First-principles data

Crystal & Space group & Case & Functional & Remark & Result \\
\hline
double perovskite Sr$_2$InTaO$_6$ & - & Ta antisite on the In site, at the defect's most favorable μ limit & r2SCAN with HSE06 band edges & further charges may be stable & formation energy with Fermi level at valence band top (charge +2) -6.91 eV; formation energy with Fermi level at valence band top (charge +1) -2.11 eV; formation energy with Fermi level at valence band top (charge 0) 2.83 eV; formation energy with Fermi level at valence band top (charge -1) 7.98 eV \\
Fe3Al2B2 & P2/m & - & r2SCAN & - & volume 9.9 Å³/atom \\